{"compound": "LaPdSi3", "space_group": "I4mm", "method": "r²SCAN+rVV10", "unit-cell volume [Å³]": 182.4, "number of formula units Z": 2}